Computed values

[r2SCAN] ZnRhNi6 [Fmmm]: absorption of a small sphere in water (400 to 700 nm) = 14 μm²/μm³, absorption of a small sphere in water (700 to 1350 nm) = 3.2 μm²/μm³
[r2SCAN] MnTi [Pm-3m]: absorption of a small sphere in water (400 to 700 nm) = 11 μm²/μm³, absorption of a small sphere in water (700 to 1350 nm) = 7.1 μm²/μm³
[r2SCAN] PdNi2Hf [P4/mmm]: absorption of a small sphere in water (400 to 700 nm) = 7.7 μm²/μm³, absorption of a small sphere in water (700 to 1350 nm) = 1.4 μm²/μm³
[r2SCAN] Ga3Ir2RhZr3 [P-62m]: absorption of a small sphere in water (400 to 700 nm) = 9.6 μm²/μm³, absorption of a small sphere in water (700 to 1350 nm) = 6.3 μm²/μm³
[r2SCAN] Au6Y5La [Cmmm]: absorption of a small sphere in water (400 to 700 nm) = 30 μm²/μm³, absorption of a small sphere in water (700 to 1350 nm) = 7.0 μm²/μm³
[r2SCAN] AgHfSc2 [P4/mmm]: absorption of a small sphere in water (400 to 700 nm) = 21 μm²/μm³, absorption of a small sphere in water (700 to 1350 nm) = 5.1 μm²/μm³
[r2SCAN] Cr2P [P-62m]: absorption of a small sphere in water (400 to 700 nm) = 12 μm²/μm³, absorption of a small sphere in water (700 to 1350 nm) = 6.0 μm²/μm³
[r2SCAN] AlZn3Sc2 [P63/mmc]: absorption of a small sphere in water (400 to 700 nm) = 21 μm²/μm³, absorption of a small sphere in water (700 to 1350 nm) = 5.6 μm²/μm³
[r2SCAN+rVV10] LaPtTe [C2/m]: absorption of a small sphere in water (400 to 700 nm) = 9.0 μm²/μm³, absorption of a small sphere in water (700 to 1350 nm) = 1.8 μm²/μm³
[r2SCAN] YbAu3Ga7 [R-3c]: absorption of a small sphere in water (400 to 700 nm) = 10 μm²/μm³, absorption of a small sphere in water (700 to 1350 nm) = 3.1 μm²/μm³
[r2SCAN] Ga4AgPtY2 [Amm2]: absorption of a small sphere in water (400 to 700 nm) = 14 μm²/μm³, absorption of a small sphere in water (700 to 1350 nm) = 4.6 μm²/μm³
[r2SCAN] MoRu3Ga2 [P4/mmm]: absorption of a small sphere in water (400 to 700 nm) = 9.3 μm²/μm³, absorption of a small sphere in water (700 to 1350 nm) = 5.2 μm²/μm³